compound & theory & remark & result \\
\hline
Ni(001) in contact with CeO$_{2}$(111) & r²SCAN+rVV10 & - & interfacial distance 1.51 angstrom \\
Ru(0001) in contact with ZrC(110) & r²SCAN+rVV10 & - & interfacial distance 1.57 angstrom \\
Re(0001) on Ta3N5(110) (pseudobrookite structure) & r²SCAN+rVV10 & - & interfacial distance 1.41 angstrom \\
Tl(0001) in contact with LiNbO$_{3}$(11$\bar{2}$0) & r²SCAN+rVV10 & - & interfacial distance 2.50 angstrom \\
Pb(001) in contact with tetragonal zirconia-structured HfO$_{2}$(101) & r²SCAN+rVV10 & - & interfacial distance 2.56 angstrom \\
Mo(110) on NiGe(011) (MnP structure) & r²SCAN+rVV10 & - & interfacial distance 1.93 angstrom \\
Pt(001) on SiO2(0001) (quartz structure) & r²SCAN+rVV10 & - & interfacial distance 3.00 angstrom \\
Cd(0001) in contact with CaMoO$_{4}$(001) & r²SCAN+rVV10 & - & interfacial distance 2.67 angstrom \\
ML ZrSe$_{3}$ supported on TaN(100) & r²SCAN+rVV10 & the sheet didn't stay whole & interlayer distance 2.56 angstrom; work function Φ of the contact 3.08 eV; VL shift on addition of the two-dimensional layer 2.27 eV \\
Li(110) in contact with Ni$_{2}$Si(101) & r²SCAN+rVV10 & - & interfacial distance 1.59 angstrom \\